DFT results

Formula  Space group  Theory  Result
Sc4BCl6  Pbam  r2SCAN+rVV10  theoretical density 2.61 g/cm3; formation energy with respect to competing phases 0 meV atom⁻¹; atomisation energy per atom 4.91 eV per atom; density of states at the Fermi level 0.36 per eV per atom
Si2O3ClF  Pmn2_1  r2SCAN+rVV10  ΔH_f -2.83 eV per atom